Calculated properties

crystal & symmetry & functional & remark & result \\
\hline
SnPSe$_3$ & P2$_1$/c & MACE-MPA-0 (machine-learned potential) & - & unit cell volume 555.8 Å³; number of formula units Z 4; volume per atom 27.79 Å³ \\
MoO$_3$ & Cc & TPSS & doubtful & conventional cell volume (Z = 4) 231.4 Å³; volume per atom 14.46 Å³ \\
Ni$_2$SnPbO$_6$ & R3 & MACE-MPA-0 (machine-learned potential) & - & cell volume (hexagonal axes) 357.4 Å³; number of formula units Z 3 \\
ScCuAgAl$_3$ & P6$_3$/mmc & r²SCAN & - & volume of the unit cell (12 atoms) 201.0 Å³ \\
Hf5Al2C3 & R-3m & PET-OMat-S (machine-learned potential) & - & cell volume V (hexagonal axes) 478.2 Å³; number of atoms in the cell 30 \\
Na$_2$MgGeS$_4$ & I$\bar{4}$2m & r²SCAN & - & conventional cell volume 330.4 Å³; number of atoms in the cell 16; volume per atom 20.65 Å³ \\
AlNiCu & P4mm & SevenNet-0 (machine-learned potential) & - & volume of the unit cell (6 atoms) 74.20 Å³ \\
Ti$_2$O$_3$ & Pbcn & GGA-PBEsol & - & cell volume V 198.2 Å³; number of formula units Z 4 \\
β-Be$_3$N$_2$ & - & HSE06 & - & cell volume (10 atoms) 67.28 Å³; volume per atom 6.728 Å³ \\
Ge$_3$Pb$_3$C$_2$ & Cm & HSE06 & - & cell volume V (16 atoms) 348.9 Å³ \\
KPa$_3$O$_8$ & R$\bar{3}$m & r²SCAN+rVV10 & - & volume of the unit cell (hexagonal axes) 1022 Å³; number of atoms in the cell 72 \\
BaPbZr2O6 & Fm-3m & GGA-PBEsol & - & unit cell volume (Z = 4) 576.5 Å³ \\
LaY2Cd & P4/mmm & PET-MAD-S 1.6 (machine-learned potential) & - & volume of the unit cell (4 atoms) 123.5 Å³; volume per atom 30.88 Å³ \\
FeCoPd & Pmm2 & GGA-PBE & - & conventional cell volume (Z = 2) 77.68 Å³ \\
CeIr & P6$_3$/mmc & PBEsol+U & - & unit cell volume 89.61 Å³; number of atoms in the cell 4 \\
LaPd$_2$Si$_2$ & I4/mmm & SevenNet-0 (machine-learned potential) & - & unit-cell volume 184.9 Å³; number of formula units Z 2; volume per atom 18.49 Å³ \\
ZnHf2Se4 & Fd-3m & r²SCAN & - & unit-cell volume 1300 Å³; number of formula units Z 8 \\
KHg$_2$InS$_4$ & I222 & r²SCAN & - & volume of the unit cell (16 atoms) 446.4 Å³; volume per atom 27.90 Å³ \\
CuTe$_2$I & P2$_1$/c & GGA-PBEsol & - & cell volume (16 atoms) 484.4 Å³ \\
VTa & Cmmm & GGA-PBEsol & - & unit-cell volume (Z = 2) 62.29 Å³; volume per atom 15.57 Å³ \\
Ir$_4$Rh$_5$ & I4/mmm & GGA-PBEsol & - & cell volume 247.4 Å³; number of atoms in the cell 18 \\
Sn2CTe6 & C222 & r²SCAN & - & volume of the conventional unit cell 788.1 Å³; number of atoms in the cell 18 \\
SrMg$_2$ Laves phase & - & MACE-MPA-0 (machine-learned potential) & - & unit cell volume 377.9 Å³; number of atoms in the cell 12 \\
Cs2Na2HgAs2 & R-3m & LDA & - & unit cell volume (hexagonal axes, 21 atoms) 725.8 Å³ \\